Simulation summary

Within HSE, S_O-O_i in monoclinic Ga2O3 (remark: S_O–O_i(+2) has rearranged away from the named sites) is found to have a transition level above valence band (+2/0) of 2.22 eV and a transition level below conduction band (+2/0) of 1.96 eV. Within HSE, H_i in CuMg2GaS4 (I-42m) is found to have a transition level above valence band (+1/-1) of 1.67 eV and a transition level below conduction band (+1/-1) of 1.29 eV. Within r²SCAN+rVV10 with HSE06 band edges, Se_Si in SiSe2 (P2_1/c) (Wyckoff position 4e at (0.34, 0.15, 0.72)) is found to have a transition level above valence band (+2/+1) of 0.31 eV, a transition level below conduction band (+2/+1) of 2.78 eV, a transition level above valence band (+1/0) of 0.47 eV, a transition level below conduction band (+1/0) of 2.62 eV, a transition level above valence band (0/-1) of 1.99 eV and a transition level below conduction band (0/-1) of 1.10 eV. Sr_Cu in SrCu2GeS4 (P3_221) was studied in r²SCAN with HSE06 band edges (remark: further charges may be stable), where its transition level above valence band (+1/-1) equals 1.80 eV and its transition level below conduction band (+1/-1) equals 0.59 eV. Li_Cd in Cd3(AsO4)2 (P2_1/c) (Wyckoff position 4e at (0.36, 0.69, 0.63)) was studied in DD-RSH-CAM, where its transition level above valence band (+1/0) equals 1.17 eV, its transition level below conduction band (+1/0) equals 4.17 eV, its transition level above valence band (0/-1) equals 2.08 eV and its transition level below conduction band (0/-1) equals 3.25 eV. Ga_Y in Y3GaS6 (Cmc2_1) (at (0.18, 0.4, 0.09) on the 8b Wyckoff position) was studied in r²SCAN with HSE06 band edges, where its transition level above valence band (+2/0) equals 1.12 eV, its transition level below conduction band (+2/0) equals 1.98 eV, its transition level above valence band (0/-1) equals 2.27 eV, its transition level below conduction band (0/-1) equals 0.83 eV, its transition level above valence band (-1/-2) equals 2.34 eV and its transition level below conduction band (-1/-2) equals 0.75 eV. Fe on Bi's site in Y3BiO7 (P-1) (site 1b at 0 0 0.5) was studied in HSE, where its transition level above valence band (+1/0) equals 0.43 eV, its transition level below conduction band (+1/0) equals 2.62 eV, its transition level above valence band (0/-1) equals 0.75 eV, its transition level below conduction band (0/-1) equals 2.30 eV, its transition level above valence band (-1/-3) equals 2.19 eV and its transition level below conduction band (-1/-3) equals 0.86 eV. N_O-S_O in monoclinic HfO2 was studied in PBE0 (remark: a level of N_O–S_O may be missing), where its transition level above valence band (+1/-1) equals 3.30 eV. Within DD-RSH-CAM, v_O in beta-PbTeO3 (Wyck. 4a, frac. coords. 0.12 0.48 0.6) is found to have a transition level above valence band (+2/0) of 2.82 eV, a transition level below conduction band (+2/0) of 1.77 eV, a transition level above valence band (0/-2) of 3.56 eV and a transition level below conduction band (0/-2) of 1.03 eV. V_S in Ag2BeSnS4 (I-4) was studied in DD-RSH-CAM, where its transition level above valence band (+2/0) equals 0.69 eV and its transition level below conduction band (+2/0) equals 1.83 eV. Li_Cd in ordered CdGe0.5Si0.5As2 (I-4) (2c position, (x, y, z) = (0, 0.5, 0.25)) was studied in r²SCAN+rVV10 with HSE06 band edges, where its transition level above valence band (0/-1) equals 0.02 eV and its transition level below conduction band (0/-1) equals 0.99 eV. Within HSE, Dy on Cd's site in Cd3SiO5 (P4/nmm) (site 4d at 0 0 0) (remark: further charges may be stable; 4f levels left out) is found to have a transition level above valence band (+1/0) of 2.50 eV and a transition level below conduction band (+1/0) of 0.02 eV. Within HSE, Ta_i in trirutile MgTa2O6 is found to have a transition level above valence band (+5/+3) of 3.28 eV, a transition level below conduction band (+5/+3) of 1.12 eV, a transition level above valence band (+1/0) of 3.82 eV and a transition level below conduction band (+1/0) of 0.59 eV. S_P in ordered Sr0.5Ca0.5P (P-62m) (4h site at (1/3, 2/3, 0.31)) was studied in DD-RSH-CAM, where its transition level above valence band (+1/0) equals 0.39 eV, its transition level below conduction band (+1/0) equals 0.95 eV, its transition level above valence band (0/-1) equals 0.49 eV and its transition level below conduction band (0/-1) equals 0.85 eV. Cs_i in Cs3ZnH5 (I4/mcm) was studied in HSE, where its transition level above valence band (+1/0) equals 3.61 eV and its transition level below conduction band (+1/0) equals 0.10 eV. Within r²SCAN, Al_La in hexagonal La2O3 (P-3m1) is found to have a transition level above valence band (+1/0) of 0.08 eV and a transition level above valence band (0/-1) of 4.05 eV. Nb on Zr's site next to Si on Zr's site in monoclinic ZrO2 (P21/c) was studied in PBE0 (remark: some electrons of Nb_Zr–Si_Zr(-2) may be the host's own), where its transition level above valence band (-1/-2) equals 5.17 eV and its transition level above valence band (-2/-3) equals 5.42 eV. Within r²SCAN with HSE06 band edges, interstitial vanadium in GaVO4 (C2/m) (remark: further charges may be stable) is found to have a transition level above valence band (0/-1) of 3.06 eV and a transition level below conduction band (0/-1) of 0.65 eV. Within DD-RSH-CAM, Zr_i in La2Zr2O7 (C2/m) (remark: further charges may be stable) is found to have a transition level above valence band (+1/0) of 6.27 eV, a transition level below conduction band (+1/0) of 0.93 eV, a transition level above valence band (0/-1) of 6.74 eV, a transition level below conduction band (0/-1) of 0.46 eV, a transition level above valence band (-1/-3) of 6.97 eV and a transition level below conduction band (-1/-3) of 0.23 eV. Within HSE, C_Si-v_Si in quartz (SiO2) (P3_221) (remark: C_Si–v_Si(-3) may not be converged; C_Si–v_Si(-4) may not be converged; C_Si–v_Si can rearrange into a lower defect) is found to have a transition level above valence band (-3/-4) of 5.58 eV and a transition level below conduction band (-3/-4) of 2.20 eV. Within r²SCAN+rVV10 with HSE06 band edges, N_Se in BaAg2SnSe4 (I222) is found to have a transition level above valence band (0/-1) of 0.03 eV and a transition level below conduction band (0/-1) of 0.83 eV. Interstitial H in MgCdTe2 (P-4m2) was studied in r²SCAN+rVV10 with HSE06 band edges, where its transition level above valence band (+1/-1) equals 1.17 eV and its transition level below conduction band (+1/-1) equals 1.20 eV. Within r²SCAN+rVV10 with HSE06 band edges, Cl on O's site in PdSe2O5 (C2/c) (site 8f at 0.13 0.23 0.13) is found to have a transition level above valence band (+1/0) of 1.76 eV, a transition level below conduction band (+1/0) of 1.09 eV, a transition level above valence band (0/-1) of 2.27 eV and a transition level below conduction band (0/-1) of 0.58 eV. O_i in La2Si2O7 (C2/m) was studied in DD-RSH-CAM, where its transition level above valence band (+2/+1) equals 1.57 eV, its transition level below conduction band (+2/+1) equals 6.56 eV, its transition level above valence band (+1/0) equals 1.94 eV, its transition level below conduction band (+1/0) equals 6.19 eV, its transition level above valence band (0/-1) equals 4.23 eV and its transition level below conduction band (0/-1) equals 3.90 eV.